Calculated properties

Within r²SCAN+rVV10, CoPd₂Te₂ (cobalt palladium telluride) in No. 72 is found to have a bulk elastic modulus of 118 GPa.